ordered BaCl₀.₄Br₁.₆ [P4/n] by PET-OMAD-S (machine-learned potential) => cell volume V 1022 Å³, number of atoms in the cell 30, volume per atom 34.05 Å³
Co₅Al₄Ge [P4/mmm] by r2SCAN => cell volume V 114.5 Å³, number of formula units Z 1, volume per atom 11.45 Å³
BaSrAu [P3m1] by r2SCAN+rVV10 => cell volume V (Z = 1) 134.8 Å³
TmPtSi [Pnma] by PBE => cell volume V 219.0 Å³, number of formula units Z 4